Na2BeB2O5 (C2, No. 5) by DFT (r2SCAN) → unit-cell volume 226.8 Å³, number of atoms in the cell 20, volume per atom 11.34 Å³
Ti2MoPt (P4/mmm) by DFT (PBEsol) → cell volume (4 atoms) 60.96 Å³
SiO2 (Ima2, No. 46) by Tersoff (force field) → unit cell volume (24 atoms) 450.4 Å³
Zr2Fe (I4/mcm) by hybrid DFT (HSE06) → unit cell volume (Z = 4) 221.8 Å³, volume per atom 18.48 Å³
In2Ga4AlN7 (Imm2, No. 44) by DFT (PBEsol) → unit cell volume (Z = 2) 344.6 Å³
PbCd4Se2Te3 (I-4m2, No. 119) by MS0 → unit cell volume (Z = 2) 689.3 Å³
SnAl2SiO6 (R3, No. 146) by DFT (PBEsol) → unit cell volume (hexagonal axes) 296.2 Å³, number of atoms in the cell 30
Rb2CuAs (Cmcm) by DFT (PBE) → cell volume 517.6 Å³, number of formula units Z 4
MgZnGeO4 (C2/m, No. 12) by DFT (r2SCAN) → conventional cell volume (Z = 4) 309.4 Å³
Ca3AlSi3 (C2/m, No. 12) by DFT (r2SCAN) → volume of the unit cell 632.0 Å³, number of formula units Z 4
Pb6STe5 (P-3m1, No. 164) by DFT (PBEsol) → unit cell volume 383.9 Å³, number of atoms in the cell 12
GePdNi2Si2 (P4mm, No. 99) by DFT (PBEsol) → unit cell volume (6 atoms) 79.47 Å³
PbCdSeTe (R3m) by SevenNet-0 (machine-learned potential) → conventional cell volume (hexagonal axes, 12 atoms) 349.0 Å³
MoAl2 (Fm-3m) by EAM (force field) → unit cell volume 254.4 Å³, number of atoms in the cell 12
Si4CN3 (Cmmm) by DFT (PBEsol) → conventional cell volume 143.9 Å³, number of atoms in the cell 16
NbCuZn2 (Cmmm, No. 65) by optB88-vdW → cell volume V (Z = 2) 114.1 Å³
GdWC2 (Pnma, No. 62) by DFT (r2SCAN) → volume of the unit cell (16 atoms) 212.3 Å³, volume per atom 13.27 Å³
Cu2GeSe3 (Cc, No. 9) by hybrid DFT (HSE06) → unit cell volume 524.4 Å³, number of atoms in the cell 24
MgCdZn3Te5 (R3m, No. 160) by BLYP → cell volume (hexagonal axes) 1026 Å³, number of formula units Z 3, volume per atom 34.21 Å³
Sr2AgCuSe2F2 (P-4m2, No. 115) by DFT (r2SCAN) → unit-cell volume 153.8 Å³, number of atoms in the cell 8, volume per atom 19.23 Å³
tetragonal zircon BiVO4 by PET-OMat-S (machine-learned potential) → cell volume V 356.6 Å³, number of atoms in the cell 24
SiSO (I212121, No. 24) by PET-OMAD-S (machine-learned potential) → unit cell volume 219.1 Å³, number of atoms in the cell 12
NaH6SeO6F (R3, No. 146) by DFT (PBEsol) → unit-cell volume (hexagonal axes, Z = 3) 387.0 Å³
akimotoite (MgSiO3) (R-3, No. 148) by DFT (r2SCAN) → cell volume V (hexagonal axes) 262.3 Å³, number of atoms in the cell 30